Simulation summary

crystal; space group; system; method; remark; result
CoRhAsO₆; P-31c, no. 163; T = 300 K; r²SCAN+U; -; "frequency below which heat is carried (50%) 85 cm-1; frequency below which heat is carried (90%) 203 cm-1"
Na3Ga3WO6(AsO4)2; P321; -; r²SCAN; -; volume 12.8 Å³ per atom
Cs₂Co₃(N₃)₈; P2₁/c, no. 14; -; HSE; -; theoretical least direct gap 3.57 eV
Ba-Pd-Au compound Ba₄PdAu₂; C2/m, no. 12; -; r²SCAN; -; "reflectance (450 nm) 24 %; reflectance (550 nm) 53 %; reflectance (633 nm) 55 %; reflectance (650 nm) 56 %"
GaAlP₂ (gallium aluminum phosphide); P-4m2, no. 115; -; r²SCAN; -; "strongest Raman line 348 cm-1; strongest Raman line percent of area 49; strongest Raman line efficiency 370 ×10⁻⁹ per cm per sr; total Raman efficiency 760 ×10⁻⁹ per cm per sr; mean electronic permittivity 8.33"
PbMgNiO₄ (lead magnesium nickel oxide); Imma, no. 74; -; r²SCAN+U; -; mean spins with what they induce (Ni) 2 μB
cubic perovskite CsCdF₃; -; -; r²SCAN shifted to the HSE06 gap; -; "onset of direct absorption at 10 per μm 7.43 eV; direct absorption at 589 nm 0.00 per μm; efficiency of an ideal solar cell 0.5 μm thick by direct absorption 0.0 %"
GeₓPb₁₋ₓTe (x = 0.743); R3m, no. 160; statistically disordered mixed crystal; r²SCAN+rVV10; -; "mean nearest neighbour distances (Ge–Te) 3.07 Å; mean nearest neighbour distances (Pb–Te) 3.21 Å"
AgSb2TeSe3; R-3m; -; HSE; -; theoretical band gap with spin-orbit coupling 0.00 eV
SrAg₂SiSe₂S₂; C2, no. 5; holes; r²SCAN + spin-orbit coupling; The undoped crystal's own electrons and holes change the coefficient by 10 μV/K or more up to 10¹⁸ per cm³ at 900 K, and the second set's often at heavier doping and lower temperature too. Those values hang on the gap, and on giving electrons and holes the same relaxation time. r2SCAN usually makes a gap too narrow. HSE06 gives these bands a gap of 1.35 eV; "Seebeck coefficient at 600 K (doping 1e+18 per cm³) 474 μV/K; Seebeck coefficient at 600 K (doping 1e+19 per cm³) 279 μV/K; Seebeck coefficient at 600 K (doping 1e+20 per cm³) 112 μV/K"
BeGeN2; Pna21; -; phonons at Γ and the response to a field (r²SCAN); -; "static permittivity, as AMSET was given it 9.1; polar phonon's effective energy 101 meV"
Ti₅MoN₆ (titanium molybdenum nitride); C2/m, no. 12; dilute oxygen replacing nitrogen (O(N)); r²SCAN; -; "heat of solution at saturation 0.69 eV; change of volume 1.4 Å³ per solute atom"
MnInGaF₆ (manganese indium gallium fluoride); P312, no. 149; -; r²SCAN+U; -; net magnetic moment 0.56 μB per atom
Sc₃FeSi₃ (scandium iron silicide); C2/m, no. 12; (001) facet, ScSi termination above Sc; r²SCAN; -; surface energy 1.49 J/m²
C₂H₉BKN; P2₁/c, no. 14; boron vacancy defect (Vac(B)), host decomposition products as atomic reservoirs; r²SCAN+rVV10 with HSE06 band edges; -; formation energy with Fermi level in mid gap 1.02 eV
C₆H₃F₃; C2/c, no. 15; under an applied pressure of 1.5 GPa; rVV10; -; mean electron effective mass 2.74 electron masses
CsNpCuPo₃; Cmcm, no. 63; -; r²SCAN+rVV10; -; net magnetic moment 0.00 μB per atom
non-crystalline Y₄₀O₆₀; -; carbon replacing oxygen (C(O)), mean of the individual site values; HSE; "this method failed its lab check; a learned potential made the glass"; "effective correlation energy U (charge +1) 0.50 eV; effective correlation energy U (charge 0) 0.05 eV; effective correlation energy U (charge -1) 0.12 eV"
Na₂CaP₂O₇; P-1, no. 2; (011) facet, Ca termination above 2 O, from the bulk band edges; HSE; -; surface ionization energy 6.57 eV
Y₂GeI₂; R-3m, no. 166; -; r²SCAN+rVV10 shifted to the HSE06 gap; -; "theoretical onset above band gap 0.45 eV; onset of direct absorption at 10 per μm 1.05 eV; direct absorption at 589 nm 32 per μm; efficiency of an ideal solar cell 0.5 μm thick by direct absorption 12.8 %"
NaAgHgGeSSe3; P1; +2% biaxial strain in the (010) plane; GGA-PBEsol; without LO-TO splitting; highest zone-center phonon frequency 352 cm⁻¹
Hf-Ta-Mn compound HfTaMn₂; P4/mmm, no. 123; -; LDA; -; "density of states within about 0.4 eV of the Fermi level 0.876 states/eV per atom; largest spin moment on one atom 0.000 μB"
CdZnPb₂As₄ (cadmium zinc lead arsenide); I-4, no. 82; keeping the CdZnPb₂Sb₄ lattice; GGA-PBEsol; -; density of states within about 0.2 eV of the Fermi level 0.165 states/eV per atom
Ti₃SiC₂(0001)/LaRh₂(111); -; -; r²SCAN+rVV10; -; "work of separation 4.00 J/m²; shortest distance across 2.35 Å; contact potential 1.89 eV"
Ga₄GeSb₂Te; I-42m, no. 121; T = 300 K; r²SCAN+rVV10; -; "lattice thermal conductivity 13 W/(m K); isotopically pure lattice thermal conductivity 14 W/(m K); lattice thermal conductivity in 100 nm grains 5.9 W/(m K); lattice thermal diffusivity 9.4 mm²/s; isochoric heat capacity 1.44 MJ/(m³ K); heat capacity weighted anharmonic linewidth percent of frequency 0.76"
Hg₃SSe₂; P3m1, no. 156; under an applied pressure of 8 GPa; GGA-PBEsol; -; volume 24.7 Å³ per atom
Ag2ZnZr2F14; C2/m; -; r²SCAN; -; "electrons per atom (filled shells, Ag 4d) 9.3; band centre from the valence band top (filled shells, Ag 4d) -2.05 eV; electrons per atom (filled shells, Zn 3d) 10; band centre from the valence band top (filled shells, Zn 3d) -3.11 eV; electrons per atom (filled shells, Zr 4d) 1.5; band centre from the valence band top (filled shells, Zr 4d) -4.24 eV"
PaCl4; I41/amd; (001) surface, 11.2 Å film; HISS; -; theoretical band gap 3.52 eV
HfMoAs₄ (hafnium molybdenum arsenide); Cm, no. 8; -; r²SCAN; -; states at the Fermi level 0.021 per eV per atom
ZnCoFe₄O₈ (zinc cobalt iron oxide); R3m, no. 160; -; r²SCAN+U; -; "mean Bader basin volume (Zn) 8.4 Å³; mean Bader basin volume (Co) 11.0 Å³; mean Bader basin volume (Fe) 8.0 Å³; mean Bader basin volume (O) 12.3 Å³"
Rb₂BaOs₂O₇ (rubidium barium osmium oxide); I4/mmm, no. 139; Mössbauer hyperfine parameters of 189Os; r²SCAN; -; isomer shift against a source of ¹⁸⁹Ir (Os) 0.35 mm/s
C₂₄H₃₀O₁₈P₆Tb₂; P-1, no. 2; -; HSE; 4f levels left out; theoretical band gap 4.92 eV